Calculated properties

Task: estimate the optB86b-vdW result for Tl3BO3 [P63/m].
Answer: unit-cell volume (Z = 2) 279.9 Å³

Task: estimate the PET-OMat-S (machine-learned potential) result for Rb4SnS4 [P-43m].
Answer: unit cell volume 319.1 Å³ and number of formula units Z 1